Task: estimate the DFT-r2SCAN result for the lanthanum platinum nitride La₆Pt₂N (space group No. 14).
Answer: 2p orbital population per N atom (occupied states) 3.9 and nitrogen 2p band centre (filled states only, Fermi level at zero) -3.19 eV

Q: What does HSEsol+SOC give for SrCaZnTeO6 (space group Cm) (remark: without LO-TO splitting)?
A: The highest-frequency Γ mode without LO–TO splitting is 779 cm-1.

Q: What does DFT-r2SCAN give for intermetallic YZnSn₂ (space group No. 129)?
A: The optical reflectivity R at 450 nm is 60 %, the optical reflectivity R at 550 nm is 56 %, the optical reflectivity R at 633 nm is 54 % and the optical reflectivity R at 650 nm is 53 %.

Q: What does DFT-r2SCAN give for intermetallic ScCuGa₂ (space group No. 63)?
A: The 4p orbital population per Ga atom (occupied states) is 2.5 and the gallium 4p band centre (filled states only, Fermi level at zero) is -3.43 eV.

Q: What does r²SCAN+rVV10 give for TlBiSiS₄ (space group No. 14)?
A: The energy above the convex hull is 0.0 meV/atom, the cohesive energy is 3.80 eV per atom, the density is 5.38 g/cm3 and the formation energy E_f calculated with spin–orbit coupling (SOC) is -0.581 eV per atom.

Task: estimate the DFT-r2SCAN result for LiEr₂(SO₄)₂F₃ (space group No. 60).
Answer: enthalpy of formation -2.8 eV per atom

Task: estimate the DFT-r2SCAN result for CaMgF4 (space group C2/c).
Answer: frequency ω of the strongest infrared-active mode 454 cm-1, maximum IR mode intensity 263 km/mol, total intensity of the IR-active modes 1630 km/mol and frequency of the highest polar LO mode 584 cm-1

Q: What does DFT-r2SCAN give for intermetallic Sr₂InGa₃ (space group No. 69)?
A: The 5s orbital population per In atom (occupied states) is 1.1, the indium 5s band centre (filled states only, Fermi level at zero) is -5.80 eV, the 5p orbital population per In atom (occupied states) is 2.6, the indium 5p band centre (filled states only, Fermi level at zero) is -1.97 eV, the 4s orbital population per Ga atom (occupied states) is 1.1 and the gallium 4s band centre (filled states only, Fermi level at zero) is -6.45 eV.